[PBEsol] In2GaSb2As (space group P3m1) (remark: metallic, and in good metals electrons carry most of the heat; the lattice part leaves out scattering by electrons, so may be too high): min. optical phonon freq. at Γ (imag. as negative) = 32.17 cm^-1, average lattice thermal conductivity at room temperature = 9.687 W/m-K, lattice thermal conductivity perpendicular to the c axis at room temperature = 10.32 W/m-K, κph ∥ c at room temperature = 8.417 W/m-K, mean κ_lat of the monoisotopic crystal at room temperature = 9.736 W/m-K
[PET-OMAD-S (machine-learned potential)] BaCu2InS4 (barium copper indium sulfide) (space group #121): min. optical phonon freq. at Γ (imag. as negative) = 52.70 cm^-1
[PBEsol] AgIn2AsTe2 (space group #119): min. optical phonon freq. at Γ (imag. as negative) = 29.59 cm^-1, average lattice thermal conductivity at room temperature = 3.090 W/m-K, lattice thermal conductivity perpendicular to the c axis at room temperature = 3.372 W/m-K, mean κ_lat of the monoisotopic crystal at room temperature = 3.103 W/m-K
[PBEsol] BaCaCu intermetallic (space group #129): min. optical phonon freq. at Γ (imag. as negative) = 30.28 cm^-1, phonon-induced electrical resistivity parallel to the basal plane at room temperature = 43.66 uOhm cm, c-axis resistivity due to electron-phonon scattering at room temperature = 53.74 uOhm cm, electron-phonon coupling constant λ = 0.500, electron MFP at room temperature = 4.060 nm
[LDA] CaSr2Sb2 (calcium strontium antimonide) (space group #164): min. optical phonon freq. at Γ (imag. as negative) = 70.56 cm^-1
[PBEsol] ordered Sn0.25Ge0.75Pb2 (space group #156): min. optical phonon freq. at Γ (imag. as negative) = 13.73 cm^-1
[HISS] RaS2 (space group C2/c), +1.6% biaxial strain in the (001) plane: min. optical phonon freq. at Γ (imag. as negative) = 52.61 cm^-1
[PBEsol] Mg3Zn2S3Se2 (space group #160), in the Cd3Zn2S3Se2 lattice: min. optical phonon freq. at Γ (imag. as negative) = 34.49 cm^-1, ⟨ε∞⟩ = 5.304, polarization-averaged long-wavelength refractive index = 2.303, linear birefringence (e-ray index minus o-ray index) = -0.086
[r²SCAN] half-Heusler TaIrGe, (110) plane strained biaxially by +1%: min. optical phonon freq. at Γ (imag. as negative) = 174.2 cm^-1, ⟨ε∞⟩ = 16.60, polarization-averaged long-wavelength refractive index = 4.074
[LDA] KTlS (potassium thallium sulfide) (space group #156): min. optical phonon freq. at Γ (imag. as negative) = 94.25 cm^-1, ⟨ε∞⟩ = 5.976, polarization-averaged long-wavelength refractive index = 2.445, linear birefringence (e-ray index minus o-ray index) = -0.260
[PBEsol] LiYSe2 (lithium yttrium selenide) (space group #156): min. optical phonon freq. at Γ (imag. as negative) = 105.9 cm^-1, ⟨ε∞⟩ = 6.034, polarization-averaged long-wavelength refractive index = 2.456, linear birefringence (e-ray index minus o-ray index) = -0.387
[r²SCAN] Ru2CoAl4 intermetallic (space group #166): min. optical phonon freq. at Γ (imag. as negative) = 109.6 cm^-1
[LDA] Al2PN (space group #38) (remark: doubtful: it relaxed to a cell whose proportions differ from the given one's by over 8%): min. optical phonon freq. at Γ (imag. as negative) = -227.1 cm^-1
[r²SCAN] Sc2GeC (space group #160): min. optical phonon freq. at Γ (imag. as negative) = 103.6 cm^-1
[HSEsol] Mg2Pd2Al (space group Immm): min. optical phonon freq. at Γ (imag. as negative) = 77.04 cm^-1
[PET-OMat-S (machine-learned potential)] V5GaAl2 intermetallic (space group #139): min. optical phonon freq. at Γ (imag. as negative) = 148.6 cm^-1
[HSEsol] Ca2AuPd (space group Fm-3m): min. optical phonon freq. at Γ (imag. as negative) = 51.01 cm^-1
[r²SCAN] Ag5BiF8 (space group C2/m): min. optical phonon freq. at Γ (imag. as negative) = -44.15 cm^-1, ⟨ε∞⟩ = 3.314, polarization-averaged long-wavelength refractive index = 1.821
[vdW-DF2] AgZnCl3 (silver zinc chloride) (space group #36): min. optical phonon freq. at Γ (imag. as negative) = 20.18 cm^-1
[PBEsol] SrLiZn intermetallic (space group #129), in the SrMgZn lattice: min. optical phonon freq. at Γ (imag. as negative) = 64.42 cm^-1
[MACE-MPA-0 (machine-learned potential)] V2MoIr intermetallic (space group #123): min. optical phonon freq. at Γ (imag. as negative) = 84.30 cm^-1
[HSE06] ZrAg2 intermetallic (space group #139), in the YAg2 lattice: min. optical phonon freq. at Γ (imag. as negative) = 92.86 cm^-1
[LDA] Ca2HgPb intermetallic (space group #225): min. optical phonon freq. at Γ (imag. as negative) = 60.35 cm^-1
[r²SCAN] CN (space group #58), (010) plane strained biaxially by +1%: min. optical phonon freq. at Γ (imag. as negative) = 275.8 cm^-1, average lattice thermal conductivity at room temperature = 436.8 W/m-K, mean κ_lat of the monoisotopic crystal at room temperature = 446.2 W/m-K